Simulation summary

Formula & Symmetry & System & Method & Remark & Result \\
\hline
Ir5MnV4 & P4/mmm & - & DFT-r2SCAN & - & density of states N(E) averaged over approximately EF ± 0.2 eV 0.805 states/eV per atom; degree of spin polarisation around EF 9.67 %; maximum local spin moment 3.921 μ_B \\
Pt6CrZr & P4/mmm & - & BEEF-vdW & - & density of states N(E) averaged over approximately EF ± 0.2 eV 0.963 states/eV per atom; degree of spin polarisation around EF 51.88 %; maximum local spin moment 3.048 μ_B \\
PtMo & P4/mmm & (101) surface, d_slab = 9.0 Å & DFT-PBEsol & - & density of states N(E) averaged over approximately EF ± 0.2 eV 0.994 states/eV per atom \\
V2CGe MAX phase & - & applied [1-100]–[11-20] shear of +2.25% & WC & - & density of states N(E) averaged over approximately EF ± 0.2 eV 0.642 states/eV per atom \\
HfAl2CdO6 & P-6m2 & fixed CdGa2HfO6 cell & DFT-r2SCAN & - & density of states N(E) averaged over approximately EF ± 0.2 eV 0.093 states/eV per atom \\
Ni4Rh3 & C2/m & - & LAK & - & density of states N(E) averaged over approximately EF ± 0.2 eV 1.630 states/eV per atom \\
Zn6AgAu8 & R-3 & (10-11) surface, d_slab = 11.9 Å & DFT-r2SCAN & - & density of states N(E) averaged over approximately EF ± 0.2 eV 0.271 states/eV per atom \\
Ni2NbSi3 & P-4m2 & - & DFT (LDA) & - & density of states N(E) averaged over approximately EF ± 0.2 eV 0.529 states/eV per atom \\
A15 PtCr3 & - & at 5 GPa & r2SCAN+rVV10 & - & density of states N(E) averaged over approximately EF ± 0.2 eV 1.369 states/eV per atom \\
Zr2HfSe3Te3 & P3m1 & - & DFT-PBEsol & - & density of states N(E) averaged over approximately EF ± 0.2 eV 0.242 states/eV per atom \\
MgSrBa2 & F-43m & - & DFT-PBEsol & doubtful & density of states N(E) averaged over approximately EF ± 0.2 eV 1.149 states/eV per atom; average Fermi velocity 2.445 10⁵ m/s \\
In2AlPdRh2Zr3 & Amm2 & (001) in-plane biaxial strain of +2% & BEEF-vdW & - & density of states N(E) averaged over approximately EF ± 0.2 eV 0.568 states/eV per atom \\